First-principles data

When monoclinic Cu2MgSiSeS3 (space group Cm) is calculated with r2SCAN, the elastic stiffness constant C44 is 42.4 GPa, the elastic stiffness constant C55 is 41.1 GPa, the elastic stiffness constant C66 is 19.5 GPa, the elastic stiffness constant C15 is -0.4 GPa, the elastic stiffness constant C25 is -0.5 GPa and the elastic stiffness constant C35 is 0.0 GPa.

When Ar(111) on a rhombohedral MoS2(0001) substrate is calculated with r²SCAN+rVV10 with HSE06 band edges, the valence band offset ΔE_v (positive if lower in MoS2) is -5.25 eV and the conduction band offset ΔE_c (positive if lower in MoS2) is 3.75 eV.